According to r²SCAN with HSE06 band edges, Ba on Rb's site in RbSn2(PO4)3 (space group R-3) (site 3a at 0 0 0) has an unpaired-electron count n<sub>unp</sub> at a net charge of +1 of 0.00, an unpaired-electron count n<sub>unp</sub> at a net charge of 0 of 1 and an unpaired-electron count n<sub>unp</sub> at a net charge of -1 of 0.00.

According to r²SCAN with HSE06 band edges, Li incorporated on the Ca sublattice (Li<sub>Ca</sub>) in LaCOB (Ca<sub>4</sub>LaO(BO<sub>3</sub>)<sub>3</sub>) (space group Cm) (site 4b at 0.13 0.32 0.34) (remark: further charges may be stable) has an unpaired-electron count n<sub>unp</sub> at a net charge of 0 of 1 and an unpaired-electron count n<sub>unp</sub> at a net charge of -1 of 0.00.

At the r²SCAN+rVV10 with HSE06 band edges level, C incorporated on the As sublattice (C<sub>As</sub>) in K<sub>3</sub>Ag<sub>3</sub>As<sub>2</sub> (space group R-3m) shows an unpaired-electron count n<sub>unp</sub> at a net charge of 0 of 1 and an unpaired-electron count n<sub>unp</sub> at a net charge of -1 of 0.00.

According to r²SCAN with HSE06 band edges, interstitial H in Mg2C3 (space group Pnnm) has an unpaired-electron count n<sub>unp</sub> at a net charge of +1 of 0.00, an unpaired-electron count n<sub>unp</sub> at a net charge of 0 of 1 and an unpaired-electron count n<sub>unp</sub> at a net charge of -1 of 0.00.